Simulation summary

We ran r²SCAN+D3(BJ) on W4TeS7 (Pm, No. 6) and found that its unit cell volume is 233.3 Å³ and its number of formula units Z is 1.
We ran PBEsol on MoO3·H2O (C2, No. 5) and found that its cell volume (Z = 4) is 300.2 Å³.
When C18H10FeN4 (P-1) is calculated with r²SCAN+rVV10, the volume of the unit cell (Z = 2) is 705.5 Å³.
We ran r2SCAN on ZrOS (P213, No. 198) and found that its unit-cell volume is 187.4 Å³ and its number of formula units Z is 4.
We ran r2SCAN on orthorhombic MgSiN2 and found that its unit cell volume (16 atoms) is 169.2 Å³.
When B5N4P (I-4m2) is calculated with PBEsol, the unit-cell volume (20 atoms) is 137.2 Å³.
We ran HSE06 on Au2Ag3 (Immm) and found that its unit-cell volume is 175.9 Å³ and its number of atoms in the cell is 10.
When Pd5AgV2 (I4/mmm, No. 139) is calculated with PBEsol (remark: not the ground state), the volume of the unit cell is 231.2 Å³, the number of formula units Z is 2 and the volume per atom is 14.45 Å³.
When MoW5 (Cmmm, No. 65) is calculated with EAM (force field), the unit cell volume (Z = 2) is 190.1 Å³.
When Cs2KAgCl6 (Fm-3m) is calculated with r²SCAN+rVV10, the conventional cell volume is 1248 Å³ and the number of formula units Z is 4.
We ran mBEEF on AuCs4IBrCl (P2/m, No. 10) and found that its cell volume is 412.7 Å³, its number of atoms in the cell is 8 and its volume per atom is 51.59 Å³.
We ran PBEsol on Ir3Ag2Co2 (Cm, No. 8) and found that its volume of the unit cell (14 atoms) is 192.9 Å³ and its volume per atom is 13.78 Å³.
We ran r²SCAN+rVV10 on Cs3P7 (Cm, No. 8) and found that its cell volume V (20 atoms) is 681.6 Å³.
When InSr2As2 (Cmc21, No. 36) is calculated with r²SCAN+rVV10, the volume of the conventional unit cell is 607.4 Å³ and the number of formula units Z is 4.
When Cd2AsPTe6 (P31m, No. 157) is calculated with PBE+D3(BJ), the unit-cell volume (Z = 1) is 297.3 Å³.
We ran PBE on spinel CdIn2O4 (Fd-3m) and found that its volume of the conventional unit cell (56 atoms) is 812.6 Å³.